First-principles data

compound & space group & system & theory & remark & result & experiment \\
\hline
Mg5Zn2 & C2/c & - & r2SCAN & - & Fermi-level density of states 0.37 per eV per atom & - \\
trigonal SnSrGe & P3m1, no. 156 & - & r²SCAN+rVV10 & - & calculated E_gap 0.00 eV & - \\
tetragonal Ni₄Zr₃As₄ & I4̄2m, no. 121 & - & r2SCAN & - & As 4p orbital occupancy per atom 3.9; occupied As 4p band centre relative to the VBM -3.48 eV & - \\
ZnZrNb2O8 & P2 & Zn vacancy, in the growth that favours it most & r²SCAN with HSE06 band edges & - & defect formation enthalpy with the Fermi energy at midgap 1.46 eV & - \\
monoclinic Mg₃H₅F & P2/m, no. 10 & - & r2SCAN & - & principal component of the electric field gradient at the fluorine site -4.57 ×10²¹ V/m²; (V_xx − V_yy)/V_zz at the F site 0.49 & - \\
AsTe2 & C2/m & - & r²SCAN+rVV10 & - & imaginary part of the interband dielectric function at 3 eV 20; imaginary part of the interband dielectric function at 5 eV 3.8 & - \\
CaCl2-type CaBr₂ & - & - & r2SCAN & - & E_form -2.31 eV atom⁻¹ & formation enthalpy = -683.2 kJ/mol (single crystal, 298.15 K, solution calorimetry) \\
rhombohedral SnNi₃Mg₂ & R3̄m, no. 166 & - & r2SCAN & - & principal component of the electric field gradient at the magnesium site -0.23 ×10²¹ V/m²; (V_xx − V_yy)/V_zz at the Mg site 0.00; Mg quadrupolar coupling magnitude 1.10 MHz; Mg NQR frequency ν_NQR (highest line) 0.330 MHz; principal component of the electric field gradient at the nickel site -3.24 ×10²¹ V/m²; (V_xx − V_yy)/V_zz at the Ni site 0.47 & - \\
monoclinic Tl₃BS₄ & C2, no. 5 & - & HSE06 & - & calculated E_gap 1.99 eV & - \\
tetragonal ScYAs & P4/nmm, no. 129 & - & PET-MAD-S 1.6 (machine-learned potential) & - & E_form -1.17 eV atom⁻¹ & - \\
tetragonal Co₂TiY & P4/mmm, no. 123 & - & r2SCAN & - & total magnetic moment per atom 0.00 μB per atom & - \\
triclinic NH₄SmHP₃O₁₀ & P1̄, no. 2 & - & r²SCAN+rVV10 & - & P 3p orbital occupancy per atom 1.1; occupied P 3p band centre relative to the VBM -5.25 eV; O 2p orbital occupancy per atom 5.0; occupied O 2p band centre relative to the VBM -2.67 eV & - \\
triclinic Ga₂Ce₄O₄S₅ & P1, no. 1 & - & HSE06 & - & maximum magnitude of the atomic-sphere moment μ(Ce) 0.88 μ_B; maximum magnitude of the atomic-sphere moment μ(Ga) 0.14 μ_B; maximum magnitude of the atomic-sphere moment μ(S) 0.12 μ_B & - \\
trigonal BiGeTe₃ & P3̄1m, no. 162 & vacant Te site, Δμ at the growth limit of lowest defect ΔH_f & r²SCAN+rVV10 with HSE06 band edges & further charges may be stable & formation energy at the VBM for charge state 0 1.10 eV; formation energy at the VBM for charge state -2 2.31 eV & - \\
orthorhombic GeAsSe & Pnna, no. 52 & F atom occupying a Se lattice site & HSE06 & - & (+/0) thermodynamic transition level above the valence band edge 1.29 eV; (+/0) thermodynamic transition level below the conduction band edge 1.03 eV; (0/-) thermodynamic transition level above the valence band edge 1.38 eV; (0/-) thermodynamic transition level below the conduction band edge 0.94 eV & - \\
rhombohedral MnBaLi₃N₃ & R3̄, no. 148 & - & r2SCAN & - & in-plane (ab) hole effective mass 4.6 m₀ & - \\
Hf6GeSi & Pm-3 & - & PET-OMAD-S (machine-learned potential) & - & E_form -0.31 eV atom⁻¹ & - \\
monoclinic Cd₂YCsTe₄ & C2/m, no. 12 & - & r²SCAN+rVV10 & - & bulk modulus K 18 GPa & - \\
tetragonal K₄OBr₂ & I4/mmm, no. 139 & - & r²SCAN+rVV10 shifted to the HSE06 gap & - & n_∞ 1.61; optical permittivity ε_opt 2.60; RI at 589 nm 1.66; Δn (long-wavelength limit) 0.018; optical anisotropy Δn (589 nm) 0.009; energy at which direct absorption first reaches 1 per micrometre 2.69 eV & - \\
cubic AlRh₂Y & Fm3̄m, no. 225 & - & r2SCAN & - & unscreened Drude plasma energy 2.74 eV; lowest-energy plasmon 15.15 eV; plasmonic figure of merit −ε′/ε″ at 633 nm 0.50; absorptance averaged over the solar spectrum in the opaque limit 42 %; luminous transmittance of a 10 nm thick film 42 %; average imaginary part of the interband relative permittivity (800–2500 nm) 49 & - \\
cubic TiCa₂O₄ & Fd3̄m, no. 227 & - & HSE06 & - & cell volume per atom 13.4 Å3/atom & - \\
orthorhombic GaYLa & Pnma, no. 62 & - & r2SCAN & - & principal component of the electric field gradient at the lanthanum site 9.01 ×10²¹ V/m²; (V_xx − V_yy)/V_zz at the La site 0.63; La quadrupolar coupling magnitude 44.9 MHz; La NQR frequency ν_NQR (highest line) 9.21 MHz; principal component of the electric field gradient at the yttrium site 2.47 ×10²¹ V/m²; (V_xx − V_yy)/V_zz at the Y site 0.66 & - \\
orthorhombic PuY₂TlO₈ & Cmmm, no. 65 & - & r2SCAN & - & average QTAIM charge of Tl 1.64 e; average QTAIM charge of Y 2.29 e; average QTAIM charge of Pu 2.79 e; average QTAIM charge of O -1.13 e & - \\
orthorhombic PtMgLa & Pnma, no. 62 & - & r2SCAN & - & cell volume per atom 23.4 Å3/atom & - \\
TaNb3Ga2B2 & Cm & - & r2SCAN & - & Ta–neighbour distance averaged over the 3 closest atoms 2.236 angstrom; Nb–neighbour distance averaged over the 3 closest atoms 2.228 angstrom & - \\
hexagonal K₃SiNO₃F₆ & P6₃/mmc, no. 194 & - & r2SCAN & - & average ħω_LO 36 meV & - \\
C16H12AgClN2O4S & P-1 & - & r²SCAN with spin–orbit coupling & - & VB spin splitting 0.00 meV; spin-splitting coefficient α_VB 0.00 eV Å; spin-splitting energy ΔE (CB) 0.00 meV; k-linear conduction-band spin-splitting coefficient 0.00 eV Å & - \\
orthorhombic CdYCsSe₃ & Cmcm, no. 63 & Li atom occupying a Cd lattice site & r²SCAN+rVV10 with HSE06 band edges & further charges may be stable & unpaired-spin count for q = 0 1; unpaired-spin count for q = -1 0.00 & - \\
monoclinic Mn₅Ti₃P₄ & Pm, no. 6 & - & r2SCAN & - & μ_0M_s 0.24 T; degree of spin polarisation at the Fermi energy -3 % & - \\
orthorhombic TaMg₂N₃ & Cmc2₁, no. 36 & - & r2SCAN & - & shear modulus μ 57.5 GPa; elastic modulus (E) 150 GPa; Poisson's coefficient ν 0.31; volumetric mass density 5.70 g/cm^3; bulk modulus of elasticity 126 GPa; elastic anisotropy (universal index) 0.66 & - \\
monoclinic Ni₅Sr₂Si₄ & C2/m, no. 12 & - & r2SCAN & - & calculated E_gap 0.00 eV & - \\
hexagonal ZnCuLa & P6̄2m, no. 189 & - & r2SCAN & - & La 5d PDOS at E_F (states/eV/La atom) 1.34; La 4f PDOS at E_F (states/eV/La atom) 0.18; Cu 3d PDOS at E_F (states/eV/Cu atom) 0.094; Zn 3d PDOS at E_F (states/eV/Zn atom) 0.010 & - \\